Calculated properties

Compound; Space group; Theory; Remark; Result
Cd4Bi6O13; #38; r2SCAN; doubtful; mean electron mass 0.32 m_e
Mg2NiZn2; #15; r2SCAN; -; "reflectance (450 nm) 68 %; reflectance (550 nm) 66 %; reflectance (633 nm) 66 %; reflectance (650 nm) 67 %"